Computed values

r2SCAN meta-GGA run on Ti4Ni2As3 [Amm2] finished: interband ε2 (3 eV) = 13, interband ε2 (5 eV) = 10
r2SCAN meta-GGA run on Rh1 Zn6 [No. 225] finished: interband ε2 (3 eV) = 18, interband ε2 (5 eV) = 6.4